Calculated properties

We ran r2SCAN meta-GGA on Hf$_2$ZrC$_2$N (space group C2/m) and found that its conventional cell volume (Z = 4) is 296.0 Å³ and its volume per atom is 12.33 Å³. When Mg$_3$Cd$_2$HgS$_6$ (space group P3m1) is calculated with HSE06 hybrid DFT, the conventional cell volume is 290.1 Å³ and the number of formula units Z is 1. When KLiO (space group Cmce) is calculated with r²SCAN+D4, the conventional cell volume is 345.3 Å³ and the number of atoms in the cell is 24. When Ga$_2$Al$_2$S$_2$TeSe$_3$ (space group P1) is calculated with r2SCAN meta-GGA, the conventional cell volume is 255.4 Å³ and the number of atoms in the cell is 10. When CdPbP2 (space group P-4m2) is calculated with DFT (PBEsol), the conventional cell volume (4 atoms) is 106.2 Å³. We ran PET-OMat-S (machine-learned potential) on chalcopyrite CuBSe2 (space group I-42d) and found that its conventional cell volume (Z = 4) is 275.6 Å³ and its volume per atom is 17.22 Å³. We ran HSE06 hybrid DFT on hexagonal chromium disilicide and found that its conventional cell volume (9 atoms) is 102.7 Å³ and its volume per atom is 11.42 Å³. When La$_2$ZnHfO$_6$ (space group Fm$\bar{3}$m) is calculated with MACE-MPA-0+D3(BJ) (machine-learned potential), the conventional cell volume is 523.4 Å³ and the number of atoms in the cell is 40. When La$_4$IrCu$_2$Si$_3$HCl (space group P3m1) is calculated with r2SCAN meta-GGA, the conventional cell volume is 254.6 Å³ and the number of formula units Z is 1. We ran DFT-LDA on ScSe$_5$ (space group Cmcm) and found that its conventional cell volume is 582.8 Å³, its number of formula units Z is 4 and its volume per atom is 24.28 Å³. When Ta$_2$WMo (space group F$\bar{4}$3m) is calculated with r2SCAN meta-GGA, the conventional cell volume is 268.2 Å³ and the number of formula units Z is 4. We ran r²SCAN+rVV10 on Tl$_3$YI$_6$ (space group C2) and found that its conventional cell volume is 884.6 Å³ and its number of formula units Z is 2.